Calculated properties

Crystal & Symmetry & System & Method & Remark & Result \\
\hline
Ba2AuF6 & Cmce & - & r2SCAN meta-GGA & - & net magnetization 0.11 μB per atom \\
AgAsSr & #189 & temperature: 300 K & r2SCAN meta-GGA & - & median mean free path of heat carriers 8.2 nm; median speed of heat-carrying phonons 1.9 km s⁻¹; median lifetime of heat-carrying phonons 4.1 ps \\
Cu2MnTiO6 & P21/m & - & r2SCAN+U & - & net magnetization 0.00 μB per atom \\
Ga3Al5Sb7As & R3m & - & MACE-MPA-0 (machine-learned potential) & - & atomic volume 29.0 Å3/atom \\
Al$_3$Fe$_4$Si (110) & #139 & - & r2SCAN meta-GGA & - & surface formation energy 1.71 J/m^2 \\
AgHP$_2$O$_6$ & C2/c & - & HSE06 hybrid DFT & - & calculated electronic band gap 4.04 eV \\
Fm-3m SrSe(100) on I4/mcm SrS2(001) & - & - & r2SCAN+rVV10 & - & separation work 0.446 J/m^2; shortest interfacial contact distance 3.14 Å; potential step due to the interface dipole -0.242 eV \\
BCaMgNi$_3$ & #191 & - & r2SCAN meta-GGA & - & bulk elastic modulus 103 GPa \\
Rh4Ir2Pt3 & C2/m & - & r2SCAN meta-GGA & - & real dielectric function ε$_1$(633 nm) -32; imaginary relative permittivity (2nk) at 633 nm 31 \\
Rh$_2$Sc & #227 & - & r2SCAN meta-GGA & - & unscreened Drude plasma frequency ħω_p 3.62 eV; lowest plasmon energy 9.49 eV; −ε$_1$/ε$_2$ at 633 nm 0.45; fraction of incident sunlight absorbed by an opaque specimen 30 %; daylight transmittance of a 10 nm film 11 %; mean imaginary dielectric constant ε₂ due to interband transitions at wavelengths of 800 to 2500 nm 62 \\
ordered Ba$_{0.25}$Sr$_{0.75}$O & #221 & - & r2SCAN meta-GGA & - & principal EFG component V$_{zz}$ at the Ba site 0.00 ×10²¹ V/m²; principal EFG component V$_{zz}$ at the Sr site 0.077 ×10²¹ V/m²; electric field gradient asymmetry η at the strontium nucleus 0.00; magnitude of the Sr quadrupole coupling constant 0.571 MHz; highest-frequency Sr NQR line 0.095 MHz \\
As$_4$CaCo$_3$Rh$_3$ & #187 & - & r2SCAN meta-GGA & - & principal EFG component V$_{zz}$ at the Ca site -0.38 ×10²¹ V/m²; electric field gradient asymmetry η at the calcium nucleus 0.58; magnitude of the Ca quadrupole coupling constant 0.377 MHz; highest-frequency Ca NQR line 0.078 MHz; principal EFG component V$_{zz}$ at the Co site 1.76 ×10²¹ V/m²; electric field gradient asymmetry η at the cobalt nucleus 0.82 \\
Al3GaP2As2 & Amm2 & +1.6% uniaxial strain along [100] & DFT (PBEsol) & doubtful & static k value 11.8 \\
IrO$_6$SrY$_2$ & #14 & - & r2SCAN meta-GGA & - & mean-field transition temperature T$_{MF}$ 24 K; Curie-Weiss temperature θ$_{CW}$ -19 K; spin-wave bandwidth 15 meV; max. magnon speed 10 km s⁻¹; velocity of the slowest spin waves 1.1 km s⁻¹ \\
BiCaPt & #62 & - & r2SCAN meta-GGA & - & interband imaginary permittivity ε″ at 0.5 eV 19; interband imaginary permittivity ε″ at 0.75 eV 14; interband imaginary permittivity ε″ at 1 eV 19; interband imaginary permittivity ε″ at 1.25 eV 16; interband imaginary permittivity ε″ at 1.5 eV 19; interband imaginary permittivity ε″ at 2 eV 16 \\
orthorhombic Mo$_2$C(101) on top of bcc V(111), coincidence cell 2 & - & - & r2SCAN+rVV10 & - & separation work 5.87 J/m^2; shortest interfacial contact distance 1.94 Å; contact potential difference Φ(Mo$_2$C) − Φ(V) 0.110 eV \\
InS$_2$Sc & #194 & ε$_{biax}$ = -3% in the (0001) plane & N12 & - & lowest zone-center optical phonon frequency (negative if imaginary) 27.96 cm⁻¹ \\
H$_3$P$_9$Si$_7$ & #143 & - & r2SCAN meta-GGA & - & static k value 7.5 \\
Mg$_2$MnN$_4$Ta & #10 & - & r2SCAN with spin–orbit coupling & - & magnetocrystalline anisotropy K 0.15 MJ/m³; magnetic anisotropy energy (MAE) 0.078 meV per magnetic atom; magnetic anisotropy field H$_K$ 0.70 T; dimensionless magnetic hardness (κ) 0.80; theoretical (BH)_max 60 kJ/m³; μ₀M_spin 0.55 T \\
MnSnGe2Br8 & P-1 & - & r2SCAN+U+rVV10 & - & maximum sphere-projected spin moment 4.53 μ_B \\
ordered ZrTe$_{0.5}$Se$_{0.5}$ & #99 & - & r2SCAN meta-GGA & - & electron occupation of the 4p subshell per selenium atom 4.5; occupied Se 4p band center relative to the Fermi level -4.82 eV \\
NiO$_6$TiTl$_2$ & #12 & - & r2SCAN+U & - & density-of-states mass of conduction electrons 0.35 m_e; effective density of states in the conduction band at 300 K 5.1e+18 per cm³; ΔE to next CB (same spin) 1.13 eV; m$_h$ 3.2 m_e; density of states effective mass of holes 4.8 m_e; effective density of states in the valence band at 300 K 2.6e+20 per cm³ \\
F$_3$HSn & #14 & - & r2SCAN+rVV10 & - & electron occupation of the 2p subshell per fluorine atom 5.6; mean energy of the filled fluorine 2p states measured from the valence band edge -4.32 eV \\
La4NiO8 & Cmmm & - & r2SCAN+U & - & energy offset between the first and second valence bands 0.19 eV \\